DFT results

Q: What does r2SCAN give for GaTaO4 (No. 12)?
A: The unit cell volume (24 atoms) is 298.2 Å³.

Task: estimate the HSE06 result for IrSi2 (No. 225).
Answer: unit cell volume (12 atoms) 181.6 Å³

Task: estimate the r2SCAN result for orthorhombic CoTe2.
Answer: unit cell volume (Z = 2) 134.2 Å³

Task: estimate the r2SCAN+rVV10 result for Re2O4Cl5 (P-1).
Answer: unit cell volume (Z = 2) 465.7 Å³ and volume per atom 21.17 Å³

Task: estimate the HISS result for Hg2Cu3 (No. 12).
Answer: unit cell volume 155.9 Å³ and number of atoms in the cell 10

Q: What does HISS give for CaYSeS (No. 99)?
A: The unit cell volume (8 atoms) is 184.5 Å³.

Q: What does PET-OMat-S (machine-learned potential) give for MgNi4P2 (R-3m)?
A: The volume of the unit cell (hexagonal axes) is 267.4 Å³ and the number of atoms in the cell is 21.

Task: estimate the r2SCAN result for PbHfO3 (No. 38).
Answer: unit cell volume 141.8 Å³ and number of formula units Z 2

Task: estimate the OFR2 result for CrNiRh2 (No. 123) (remark: doubtful).
Answer: unit-cell volume 49.78 Å³ and number of formula units Z 1

Q: What does PBEsol give for Cu2CdGeTe4 (Fmm2)?
A: The cell volume V (Z = 4) is 899.4 Å³ and the volume per atom is 28.11 Å³.

Task: estimate the PBE result for LiCuCl2 (No. 123).
Answer: unit cell volume 68.17 Å³ and number of atoms in the cell 4

Task: estimate the MACE-MPA-0 (machine-learned potential) result for Ag2Ga2TeSe3 (No. 5).
Answer: cell volume (16 atoms) 435.6 Å³ and volume per atom 27.22 Å³